With r²SCAN+rVV10, we obtain for hexagonal La<sub>6</sub>CuSb<sub>2</sub> (P-62m) a normalized volume derivative of the magnetic moment, (V/M)(dM/dV) of 2.30 and a modulus of hydrostatic compression of 45.4 GPa. With r²SCAN+U, we obtain for MnTaO4 (C2/m) a mean Bader atomic volume of manganese of 8.1 Å3, a mean Bader atomic volume of tantalum of 9.6 Å3 and a mean Bader atomic volume of oxygen of 14.4 Å3. With r²SCAN+rVV10, we obtain for R-3m PdCoO2(0001) on P-3m1 BaMg2Bi2(0001) a shortest interatomic distance across the interface of 2.54 Å and an interfacial dipole shift of 1.27 eV. With MEAM (force field), we obtain for the (110) tetragonal Cr<sub>8</sub>Co surface (I4/mmm) (11.9-Å-thick slab) a surface energy σ of 2.20 J m⁻². Calculations on amorphous Si67La25Ta8 oxide with r²SCAN (remark: a learned potential made the glass) yield a formation energy per atom of -3.120 eV/atom. Calculations on VIrB3 (Cmcm) with r²SCAN yield an unscreened free-carrier plasma energy ħω_p of 3.70 eV, a minimum unscreened plasma energy over polarizations of 2.55 eV, a lowest plasmon excitation energy of 23.25 eV, a solar absorptance at zero transmittance of 44 %, a luminous transmittance of a 10 nm thick film of 22 % and a hyperbolic spectral bandwidth Δ(ħω) of 0.00 eV. Calculations on monoclinic GdSb<sub>12</sub>As<sub>11</sub>Te<sub>36</sub> (Cm) with r²SCAN+rVV10 (remark: the magnetic order is undecided) yield a largest site-resolved magnetic moment of 7.06 μB, a net magnetization of 0.04 T and an energy of the lowest non-ferromagnetic order relative to the ferromagnetic state of 0.0 meV per magnetic atom. With r²SCAN+rVV10, we obtain for melt-quenched amorphous 74.2HfO<sub>2</sub>–25.8Al<sub>2</sub>O<sub>3</sub> (mol%) (remark: a learned potential made the glass) an electronic dielectric constant of 3.88 and a static relative permittivity of 17.7. With r²SCAN+rVV10, we obtain for P6/mmm NdGa2(0001) on Fm-3m CeO2(111) (remark: this method failed a lab check: work of separation) a work of interfacial separation of 2.10 J m⁻². Calculations on YbVO4 (I41/amd) with HLE17 yield an effective mass of electrons of 1.39 m_e. Calculations on orthorhombic LiPr<sub>4</sub>Ge<sub>4</sub> (Pnma) with r²SCAN yield a g(E<sub>F</sub>) of 0.42 per eV per atom. With EAM (force field), we obtain for FePt4Ni4 (I4/mmm) a volume of 12.4 Å3/atom. With PBEsol, we obtain for tetragonal VFe<sub>4</sub> (I4/mmm) (remark: doubtful) a K<sub>0</sub> of 212 GPa. Calculations on orthorhombic TiSi<sub>2</sub>C<sub>3</sub> (Pmm2) with MS-B86bl yield a volume of 11.4 Å3/atom. Calculations on a random solid solution of Hf<sub>0.9</sub>Zr<sub>0.1</sub>O<sub>2</sub> (Pbca) with r²SCAN yield a ⟨d<sub>NN</sub>(Hf–O)⟩ of 2.15 Å and a ⟨d<sub>NN</sub>(Zr–O)⟩ of 2.16 Å. Calculations on Ni6Cu5Al (Immm) with r²SCAN yield an enthalpy of formation of -0.07 eV/atom. With r²SCAN+U, we obtain for trigonal Ba<sub>3</sub>Cr<sub>2</sub>PuO<sub>9</sub> (P-3m1) an effective mass of electrons of 18.00 m_e. With HISS, we obtain for tetragonal Ni<sub>2</sub>Cu<sub>2</sub>Sn (I4mm) a calculated bandgap energy of 0.00 eV. With SCAN, we obtain for gamma'-MoC (P63/mmc) a rigidity modulus μ of the isotropic aggregate of 140 GPa, an E<sub>iso</sub> of 371 GPa, a Poisson's ratio of a randomly oriented polycrystal of 0.326, a C11 of 543 GPa, a C12 of 166 GPa and a C13 of 325 GPa. In the lab, MoC (phase not stated) shows a Poisson's ratio of 0.2038 (298 K, sample density 7.60 g/cm3, not fully dense). With r²SCAN with HSE06 band edges, we obtain for S on O's site in La3CoWO6S3 (P63/m) (in the growth that favours it most) a formation energy with the Fermi level at midgap of 1.69 eV. Calculations on orthorhombic ScCoGe (Pnma) with r²SCAN yield a crystal density of 6.34 g/cm3, an E<sub>hull</sub> (compound itself excluded from the hull) of -41 meV/atom, a cohesive energy (E<sub>coh</sub>) of 4.90 eV/atom and a DOS(E<sub>F</sub>) of 0.29 per eV per atom. With PET-MAD-S 1.6 (machine-learned potential), we obtain for orthorhombic ScRhAs (Pnma) a lowest optical-branch frequency at the BZ center (negative for an imaginary mode) of 84.59 cm^-1. Calculations on the point defect Mg<sub>In</sub> in InSb-I with HSE06 yield an acceptor ionization energy (−1/0) of 0.02 eV and a trap depth E<sub>c</sub> − E<sub>t</sub> (−1/0) of 0.35 eV. Experiment gives InSb (F-43m) a defect level above the valence band of 0.0099 eV (for Mg, acceptor). With G0W0@r²SCAN (with r²SCAN's spin-orbit coupling added), we obtain for tetragonal NaTaN<sub>2</sub> (I-42d) a calculated G0W0+SOC direct band gap of 4.11 eV and a calculated E<sub>g</sub>,dir − E<sub>g</sub> (G0W0+SOC) of 0.12 eV.